{"formula": "CeMg16Si7O32", "sg": "P-43m", "xc": "r2SCAN0", "unit cell volume (56 atoms) [Å³]": 535.4}
{"formula": "Sr3TcO6", "sg": "P21/c", "xc": "r²SCAN", "unit cell volume (Z = 2) [Å³]": 291.8}
{"formula": "Sr2HfSnO6", "sg": "P4/mmm", "xc": "MACE-MPA-0 (machine-learned potential)", "unit-cell volume [Å³]": 140.0, "number of atoms in the cell": 10}
{"formula": "HfSn2GeO8", "sg": "Cmm2", "xc": "GGA-PBE", "cell volume [Å³]": 286.5, "number of formula units Z": 2}